DFT results

[LAK] cubic HScO2 (Pa-3): volume = 9 Å³ per atom
[r²SCAN+rVV10] orthorhombic Li3NbSe4 (Pmn21): volume = 25 Å³ per atom
[PBEsol] NbTa2 (P-3m1): lowest optical phonon at the zone centre (negative if imaginary) = 96.37 cm⁻¹, resistivity from phonons at 300 K (in the basal plane) = 19.38 μΩ cm, resistivity from phonons at 300 K (along c) = 18.89 μΩ cm, electron-phonon coupling constant λ = 0.915, electrons' mean free path at 300 K = 3.164 nm
[r2SCAN] tetragonal Ba2Nb5O5N4 (P4/mmm): computed band gap = 0.0 eV
[PBEsol+DMFT at 600 K] monoclinic Na4MnFeO6 (C2), double counting: following, kelvin: 600: magnetic ions' share of the states at the poorer edge of that gap = 40 %
[PET-MAD-S 1.6 (machine-learned potential)] monoclinic MoW3Te8 (Pm), neutral vacant Te site (site 4 of 8), 24-atom cell, from the pure elements (remark: doubtful: it includes the strain energy of another functional's geometry): formation energy = 2.3 eV
[r²SCAN+rVV10] In5Sn3Ta4S8 (P3m1): plasmonic quality −ε1/ε2 at 633 nm = 0.62, reflectance at 633 nm = 65 %, transmittance of daylight through a film 10 nm thick = 40 %, contrast of the reflectance between polarisations at 633 nm = 32 points, ratio of the second-greatest to the greatest of the three principal plasma energies = 1
[r2SCAN] trigonal LaGdAu2Ge2 (P3m1): largest atomic moment = 7.07 μB, magnetisation = 0.00 T, size of the spin polarisation at Fermi level = 0.0 %, lead of parallel spins over the best other order = -1.2 meV per magnetic atom
[r2SCAN] orthorhombic osmium disulfide (Pnnm): density = 9.06 g/cm³, energy above competing phases = 27 meV/atom, cohesive energy = 5.15 eV/atom [measured: OsS2 (Pa-3): cohesive energy 5.19 eV per atom; OsS2 (cubic, Pa-3): density 9.47 g/cm³]
[BEEF-vdW] hexagonal Zr6FeIn2 (P-62m): net magnetic moment = 0.0 μB per atom
[r2SCAN] monoclinic Cu2SiSe3 (Cc): density = 5.25 g/cm³, energy above competing phases = 19 meV/atom, cohesive energy = 3.69 eV/atom [measured: density 5.237 g/cm³ (β, monoclinic, X-ray density)]
[r2SCAN] trigonal Lu2HgO2Cl4 (P-3m1): volume = 21 Å³ per atom